Calculated properties

Na2CoPd2O6 (C2/m)
functional: r2SCAN+U
minimum Pd–O interatomic distance: 2.01 Å
minimum Co–O interatomic distance: 2.05 Å
minimum Na–O interatomic distance: 2.37 Å